DFT results

At the DFT (r2SCAN) level, YCo2Ni [R-3m] shows a mean Bader basin volume (Y) of 14.3 Å³, a mean Bader basin volume (Co) of 14.5 Å³ and a mean Bader basin volume (Ni) of 14.2 Å³.
At the DFT (r2SCAN) level, CuAg8 [I4/mmm] shows an electrons per atom (filled shells, Cu 3d) of 9.8, a band centre from the Fermi level (filled shells, Cu 3d) of -2.54 eV, an electrons per atom (filled shells, Ag 4d) of 9.9 and a band centre from the Fermi level (filled shells, Ag 4d) of -4.81 eV.
In experiments on Al2S3 (wurtzite), the band gap is 4.1 eV (298 K). At the PBEsol+D3 level, aluminium sulfide [Cm] shows a calculated band gap of 1.75 eV.
At the r2SCAN+rVV10 level, C6H8N4 [Pna21] shows an energy above hull of 161 meV/atom, a cohesive energy of 4.74 eV/atom and a density of 1.56 g/cm³.
According to r2SCAN + spin-orbit coupling, electrons in thenardite (Na2SO4) [Fddd] has a highest power factor over relaxation time (300 K) of 3.0 ×10¹⁰ W/(m K² s), a highest power factor over relaxation time (600 K) of 8.5 ×10¹⁰ W/(m K² s) and a highest power factor over relaxation time (900 K) of 15 ×10¹⁰ W/(m K² s).
According to DFT (r2SCAN), BaIrGe3 [P4/nmm] has a net moment of 0.00 μB/atom.
According to r2SCAN+rVV10, a GaF3(01-12) [R-3c]/InTaO4(010) [P2/c] stack has a work of separation of 1.12 J/m², a shortest distance across of 1.96 Å and an interface dipole of 2.64 eV.
At the PET-MAD-S 1.6 (machine-learned potential) level, Ga2S2Se [I41md] shows a volume of 24.8 Å³/atom.
At the r2SCAN+rVV10 level, K2AgNbS4 [Fddd] shows a gap slope with pressure of -18.8 meV/GPa, a calculated gap slope with log volume of 0.40 eV, a calculated least direct gap slope with log volume of 0.40 eV and a hydrostatic bulk modulus of 21.0 GPa.
According to rVV10, a free-standing 2D crystal of CaMnCl4 [P2/m] (1 layer) has a cleavage energy of 0.22 J/m2.
According to r2SCAN+U, Sr2CoTeO6 [P-1] has an energy above hull of 0.0 meV/atom, a density of 6.03 g/cm³ and a formation energy with spin-orbit coupling of -2.236 eV/atom.
According to r2SCAN+rVV10 with HSE06 band edges, MoSeS on HfNCl has an electron barrier from the lower sheet into the upper of -0.269 eV.